strontium titanium oxide (Amm2, #38) was studied in DFT (PBEsol), where its volume of the conventional unit cell equals 118.2 Å³ and its number of atoms in the cell equals 10. beryllium (P6<sub>3</sub>/mmc, #194) was studied in PET-OMAD-S (machine-learned potential), where its unit-cell volume equals 15.64 Å³ and its number of atoms in the cell equals 2. KBe4As3 (P4/mmm) was studied in DFT (PBEsol), where its cell volume V equals 136.8 Å³ and its number of formula units Z equals 1. Within r2SCAN+rVV10, the potassium strontium yttrium telluride KSr<sub>2</sub>YTe<sub>4</sub> (Cmmm, #65) is found to have a conventional cell volume (Z = 2) of 577.6 Å³ and a volume per atom of 36.10 Å³. Within r2SCAN meta-GGA, anatase hafnium dioxide is found to have a unit cell volume of 165.8 Å³ and a number of atoms in the cell of 12. Within HSE06 hybrid DFT, the Cu-Sn compound CuSn<sub>2</sub> (Fm-3m, #225) is found to have a unit cell volume (12 atoms) of 268.7 Å³ and a volume per atom of 22.39 Å³. SnGeSb<sub>2</sub>Te<sub>2</sub> (P3m1, #156) was studied in r2SCAN+rVV10, where its volume of the conventional unit cell equals 181.5 Å³ and its number of atoms in the cell equals 6. PSb2Te4 (R-3m) was studied in DFT-LDA, where its conventional cell volume (hexagonal axes) equals 597.0 Å³, its number of formula units Z equals 3 and its volume per atom equals 28.43 Å³. Zn3InPAs2 (P-6m2) was studied in PET-OMAD-S (machine-learned potential), where its conventional cell volume (7 atoms) equals 142.8 Å³. Within r2SCAN meta-GGA, Pt7TbGe2 (I4/mmm) is found to have a volume of the unit cell (Z = 2) of 338.8 Å³. Within OFR2, the Sc-Hf-Zr compound Sc<sub>6</sub>HfZr (Pmm2, #25) is found to have a cell volume of 188.4 Å³ and a number of formula units Z of 1. Ca<sub>2</sub>PtGeP<sub>4</sub> (P1, #1) was studied in r2SCAN meta-GGA, where its unit cell volume (Z = 6) equals 1009 Å³.